Simulation summary

1. InBF4 (Pnma): r2SCAN average on-site harmonic force constant for indium 23 N/m, average on-site harmonic force constant for boron 575 N/m, average on-site harmonic force constant for fluorine 206 N/m
2. MnNbO$_4$ (C2/m): r2SCAN+U average on-site harmonic force constant for manganese 294 N/m, average on-site harmonic force constant for niobium 569 N/m, average on-site harmonic force constant for oxygen 225 N/m
3. SC16 gallium monoarsenide (Pa-3): r2SCAN average on-site harmonic force constant for gallium 132 N/m, average on-site harmonic force constant for arsenic 160 N/m
4. MgSnN2 (I-42d): r2SCAN average on-site harmonic force constant for magnesium 172 N/m, average on-site harmonic force constant for tin 361 N/m, average on-site harmonic force constant for nitrogen 244 N/m